Calculated properties

formula  symmetry  method  remark  total magnetic moment [μB per formula unit]
trigonal NiHfS2 (nickel hafnium sulfide)  P3m1  DFT (PBEsol)  -  0.00
Fe2Ga2S5  P-3m1  rVV10  not the ground state  7.2
orthorhombic InMnF3 (indium manganese fluoride)  Ama2  HISS  not the ground state  5.0
orthorhombic Ba4CeTiO8 (barium cerium titanium oxide)  Cmmm  r2SCAN meta-GGA  -  0.00
tolovkite (IrSbS)  P213  r2SCAN+D4  -  0.00
CuNbO3  R3c  r2SCAN+U  -  0.00
monoclinic CaFe2SnO6 (calcium iron tin oxide)  C2/c  r2SCAN meta-GGA  -  0.00
LaOS  Cmce  HSE06 hybrid DFT  -  0.00
tetragonal Co-Cu-Al compound CoCuAl2  P4/mmm  AM05  -  0.22
NpS2  P4/nmm  HISS  another spin order may be lower  3.89
orthorhombic La-Ni-Sn compound La2NiSn6  Amm2  r2SCAN meta-GGA  -  0.00
VCrFe  P4/nmm  TM  doubtful; other calculations of this phase find no net moment  1.44